Calculated properties

## ordered AlP₀.₄As₀.₆ (I-4m2, No. 119)
PBEsol results
C13: 58.97 GPa
C33: 114.9 GPa
C44: 54.23 GPa
isotropic Poisson ratio (VRH): 0.272
calculated Vickers hardness (empirical relation): 6.323 GPa
longitudinal sound speed in the polycrystalline material: 6.461 km s⁻¹

## KRhTe₂ (P-3m1, No. 164)
PBEsol results
C13: 26.48 GPa
C33: 60.01 GPa
C44: 22.09 GPa
isotropic Poisson ratio (VRH): 0.267
longitudinal sound speed in the polycrystalline material: 3.652 km s⁻¹
transverse acoustic velocity vT in polycrystalline form: 2.059 km s⁻¹

## IrAgCu₂ (P4/mmm, No. 123)
PBEsol results
C13: 165.9 GPa
C33: 201.1 GPa
C44: 92.76 GPa
isotropic Poisson ratio (VRH): 0.350
longitudinal sound speed in the polycrystalline material: 4.524 km s⁻¹
transverse acoustic velocity vT in polycrystalline form: 2.175 km s⁻¹

## LaTiBN (P4/nmm, No. 129)
PBEsol results
C13: 63.34 GPa
C33: 290.1 GPa
C44: 58.72 GPa
maximum spin magnetic moment on a single atom: 0.628 μB
isotropic Poisson ratio (VRH): 0.287
longitudinal sound speed in the polycrystalline material: 6.012 km s⁻¹

## LiRhS2 (R-3m)
PBEsol results
C13: 44.32 GPa
C33: 77.10 GPa
C44: 22.15 GPa
isotropic Poisson ratio (VRH): 0.307
longitudinal sound speed in the polycrystalline material: 5.013 km s⁻¹
transverse acoustic velocity vT in polycrystalline form: 2.646 km s⁻¹

## LiIn₃P₂Te₂ (P-4m2, No. 115)
PBEsol results
C13: 30.40 GPa
C33: 52.96 GPa
C44: 14.23 GPa
isotropic Poisson ratio (VRH): 0.324
longitudinal sound speed in the polycrystalline material: 3.591 km s⁻¹
transverse acoustic velocity vT in polycrystalline form: 1.832 km s⁻¹

## ordered Cd₀.₁₂₅Hg₀.₃₇₅Zn₀.₅Te (P3m1, No. 156)
r²SCAN results
C13: 28.01 GPa
C33: 82.27 GPa
C44: 15.42 GPa
isotropic Poisson ratio (VRH): 0.321
longitudinal sound speed in the polycrystalline material: 3.232 km s⁻¹
transverse acoustic velocity vT in polycrystalline form: 1.658 km s⁻¹

## InB6As7 (R3)
r²SCAN results
C13: 42.77 GPa
C33: 284.0 GPa
C44: 93.17 GPa
isotropic Poisson ratio (VRH): 0.170
calculated Vickers hardness (empirical relation): 15.35 GPa
longitudinal sound speed in the polycrystalline material: 6.860 km s⁻¹

## MgAg₂SnS₄ (I-42m, No. 121)
PBEsol results
C13: 54.34 GPa
C33: 74.72 GPa
C44: 21.49 GPa
isotropic Poisson ratio (VRH): 0.386
longitudinal sound speed in the polycrystalline material: 4.307 km s⁻¹
transverse acoustic velocity vT in polycrystalline form: 1.857 km s⁻¹

## Cs₃Au₂I (P4/mmm, No. 123)
LDA results
C13: 16.25 GPa
C33: 35.73 GPa
C44: 12.18 GPa
isotropic Poisson ratio (VRH): 0.272
longitudinal sound speed in the polycrystalline material: 2.235 km s⁻¹
transverse acoustic velocity vT in polycrystalline form: 1.250 km s⁻¹